First-principles data

DFT-r2SCAN predicts that Ca2N on c-BN(001) has an interface energy of 2.96 J/m².
DFT-r2SCAN predicts that NbPd3 on 3C-SiC(001) has an interface energy of 1.32 J/m².
DFT-r2SCAN predicts that MgGa2 deposited on GaP(100) has an interface energy of 0.58 J/m².
DFT-r2SCAN predicts that Na deposited on InGaP2(110) has an interface energy of -0.54 J/m².